Simulation summary

We ran r2SCAN+U on CaMnF5 (space group C2/c) and found that its Δa/a (%) per 1% ΔV/V is 0.28, its relative change in lattice constant b (%) for a volume expansion of 1% is 0.26 and its linear strain along c (%) per 1% increase in volume is 0.44. We ran r2SCAN+rVV10 on h-gallium telluride and found that its Δa/a (%) per 1% ΔV/V is 0.17 and its linear strain along c (%) per 1% increase in volume is 0.66. We ran DFT (r2SCAN) on tetragonal LaFe₂P₂ (space group No. 139) (remark: In frozen waves, with the same functional and other k-points, the mode nearest to the one at 173 cm⁻¹ lies at 202, so that frequency is doubtful) and found that its Δa/a (%) per 1% ΔV/V is 0.24 and its linear strain along c (%) per 1% increase in volume is 0.52. When LaScS3 (space group Pnma) is calculated with DFT (r2SCAN), the Δa/a (%) per 1% ΔV/V is 0.20, the relative change in lattice constant b (%) for a volume expansion of 1% is 0.33 and the linear strain along c (%) per 1% increase in volume is 0.47.